Computed values

Within r2SCAN meta-GGA, monoclinic BeSiAsP [#9] is found to have a volume at 300 K of 17.93 Å³/atom, a density at 300 K of 3.31 g/cm³, a static bulk modulus of 92 GPa, a bulk modulus at 0 K of 90 GPa, a bulk modulus at 300 K of 89 GPa and a heat capacity at constant pressure at 300 K of 78.8 J/(mol K).